formula  space group  functional  remark  result
triclinic Ac7ZnGa3ThN12  P-1, triclinic  r2SCAN+rVV10  -  net moment 0.00 μB/formula unit
trigonal CoRuAl  P3m1, trigonal  LDA  another spin order may be lower  magnetic moment 1.36 μB/formula unit
triclinic sodium tetratellurite (Na2Te4O9)  P-1, triclinic  r2SCAN+rVV10  -  magnetic moment per formula unit 0.00 μB
α-sodium aluminate  R-3m, rhombohedral  r2SCAN  -  net moment 0.00 μB/formula unit
monoclinic Ba3ScRhBi4  C2/m, monoclinic  r2SCAN  -  total magnetic moment per formula unit 0.00 μB
tetragonal Pb2TiO4  P42/mbc, tetragonal  HSE06  -  magnetic moment 0.00 μB/formula unit
rhombohedral La2FeZnO6  R-3, rhombohedral  PBEsol+SOC  other calculations of this phase find no net moment  magnetic moment 2.0 μB per formula unit
cubic Tl2PtI6  Fm-3m, cubic  r2SCAN  -  net moment per formula unit 0.00 μB